When triclinic C10H14O4Pt in P-1, No. 2 (at 4 GPa) is calculated with HSE06+BSE, the energy of the lowest bright exciton is 2.815 eV.

We ran HSE06+BSE on O1-NiO2 in P-3m1 (+3% uniaxial strain along [0001]) and found that its energy of the lowest bright exciton is 2.789 eV.